First-principles data

Q: What does HSE06+D3 give for H$_2$IK (P2$_1$/m)?
A: The cell volume is 230.7 Å³ and the number of formula units Z is 2.

Q: What does GFN1-xTB (tight binding) give for AlAs$_4$B$_3$ (Imm2) (remark: doubtful: it relaxed to a cell whose proportions differ from the given one's by over 8%)?
A: The volume of the conventional unit cell is 267.2 Å³ and the number of formula units Z is 2.

Q: What does r2SCAN give for ordered PbZr$_{0.5}$Ti$_{0.5}$O$_3$ (P4/mmm)?
A: The unit cell volume is 133.0 Å³, the number of atoms in the cell is 10 and the volume per atom is 13.30 Å³.

Q: What does RPBE give for tetragonal BiOCl (P4/nmm) (remark: it relaxed far from the starting structure)?
A: The volume of the unit cell is 147.7 Å³ and the number of formula units Z is 2.

Task: estimate the r2SCAN result for the copper mercury lead sulfide Cu$_2$HgPbS$_4$ (I-42m).
Answer: volume of the unit cell 355.3 Å³ and number of atoms in the cell 16

Task: estimate the WC result for antiperovskite CTlY$_3$.
Answer: cell volume V (Z = 1) 115.3 Å³

Q: What does PBEsol give for the chromium tantalum niobium nitride Cr$_2$TaNb$_2$N$_5$ (P1)?
A: The volume of the unit cell is 194.9 Å³ and the number of atoms in the cell is 20.

Q: What does vdW-DF-cx give for the strontium calcium nitride SrCaN (R-3m)?
A: The conventional cell volume (hexagonal axes, 18 atoms) is 463.5 Å³ and the volume per atom is 25.75 Å³.

Q: What does PBE give for the Al-Cu compound AlCu (R-3m)?
A: The unit-cell volume (hexagonal axes) is 82.94 Å³ and the number of atoms in the cell is 6.

Q: What does r2SCAN give for the Li-Y-Bi compound LiYBi$_2$ (P4/nmm)?
A: The volume of the conventional unit cell is 211.3 Å³ and the number of atoms in the cell is 8.

Task: estimate the r2SCAN result for CdMg$_2$Se$_2$Te (Cmc2$_1$).
Answer: unit cell volume (24 atoms) 701.7 Å³

Q: What does PET-OMat-S (machine-learned potential) give for the Ag-Au-In compound Ag$_3$AuIn$_8$ (P422)?
A: The unit-cell volume is 280.7 Å³ and the number of atoms in the cell is 12.

Task: estimate the r2SCAN result for the lithium aluminum sulfide LiAl$_5$S$_8$ (P-42m).
Answer: unit cell volume 296.5 Å³ and number of formula units Z 1

Task: estimate the MACE-MPA-0 (machine-learned potential) result for O$_8$Sb$_2$ScY (I-4m2).
Answer: volume of the unit cell (24 atoms) 342.5 Å³

Q: What does r2SCAN give for the strontium gallium ruthenium oxide SrGaRuO$_5$ (C2/c)?
A: The volume of the unit cell is 413.4 Å³, the number of formula units Z is 4 and the volume per atom is 12.92 Å³.

Q: What does MACE-MPA-0 (machine-learned potential) give for ordered Rb$_4$PtAs$_{1.5}$P$_{0.5}$ (Cm)?
A: The unit cell volume (28 atoms) is 1143 Å³.

Task: estimate the MACE-MPA-0 (machine-learned potential) result for the iridium platinum nickel silicide Ir$_2$PtNiSi$_4$ (Pm).
Answer: unit cell volume (8 atoms) 113.2 Å³

Q: What does PBEsol give for barite-type BF$_4$K?
A: The conventional cell volume (24 atoms) is 331.9 Å³ and the volume per atom is 13.83 Å³.

Task: estimate the r²SCAN+rVV10 result for F$_7$NbXe (P2$_1$/c).
Answer: cell volume V 614.5 Å³, number of formula units Z 4 and volume per atom 17.07 Å³

Task: estimate the r²SCAN+U result for the strontium tin tungsten oxide Sr$_7$SnW$_{16}$O$_{48}$ (Cm).
Answer: cell volume V 2068 Å³ and number of atoms in the cell 144

Task: estimate the r2SCAN result for NaEuAg2Cu2Ge4 (C222).
Answer: unit cell volume (Z = 2) 380.7 Å³

Q: What does r2SCAN give for the Ti-Cu compound TiCu$_2$ (Cmcm)?
A: The unit-cell volume (Z = 4) is 159.1 Å³ and the volume per atom is 13.25 Å³.

Q: What does MACE-MPA-0 (machine-learned potential) give for ordered YGa$_{0.2}$Al$_{0.8}$ (P4/mmm)?
A: The unit cell volume is 237.2 Å³, the number of atoms in the cell is 10 and the volume per atom is 23.72 Å³.

Q: What does r²SCAN+rVV10 give for the thorium ruthenium silicide ThRu$_3$Si$_2$ (P6/mmm)?
A: The volume of the conventional unit cell (Z = 1) is 97.44 Å³.

Task: estimate the SevenNet-l3i5 (machine-learned potential) result for the Au-Cr compound Au$_4$Cr (I4/m) (remark: not the ground state).
Answer: cell volume V (Z = 2) 175.2 Å³

Q: What does r2SCAN give for the Li-Os-Rh compound LiOs$_2$Rh$_2$ (R-3m)?
A: The unit cell volume (hexagonal axes) is 207.9 Å³, the number of formula units Z is 3 and the volume per atom is 13.86 Å³.

Task: estimate the r²SCAN+SOC result for the cesium silver aluminum fluoride CsAgAlF$_6$ (C2).
Answer: cell volume V 333.4 Å³ and number of formula units Z 2

Q: What does HSE06 give for the titanium ruthenium carbide Ti$_2$RuC (P6$_3$/mmc)?
A: The volume of the unit cell (8 atoms) is 99.21 Å³.

Task: estimate the SevenNet-0 (machine-learned potential) result for the Nb-Mo-Pt compound NbMo$_5$Pt$_2$ (P-4m2).
Answer: volume of the conventional unit cell 129.5 Å³ and number of formula units Z 1

Q: What does r²SCAN+U give for the barium yttrium cobalt oxide Ba$_4$YCo$_3$O$_{12}$ (Cm)?
A: The conventional cell volume is 542.0 Å³ and the number of atoms in the cell is 40.

Task: estimate the MACE-MPA-0 (machine-learned potential) result for ScGaAl2O6 (P-3m1).
Answer: unit cell volume (Z = 1) 102.6 Å³

Task: estimate the PET-OMat-S (machine-learned potential) result for the barium palladium oxide Ba$_3$PdO$_4$ (R-3c).
Answer: unit cell volume (hexagonal axes) 951.4 Å³, number of formula units Z 6 and volume per atom 19.82 Å³